First-principles data

DFT (r2SCAN) run on K₃NaH₄ [Pm3̄m] finished: volume = 20 Å³/atom
DFT (r2SCAN) run on MoGa4 [Im-3m], (110) surface, another cut finished: surface energy = 1.5 J/m2
r2SCAN+rVV10 run on K₃VS₄ [I4̄3m] finished: density = 2.27 g/cm³, energy above competing phases = 54 meV/atom, cohesive energy = 3.84 eV/atom
DFT (r2SCAN) run on PdSeS [P2₁3] finished: net moment = 0.0 μB/atom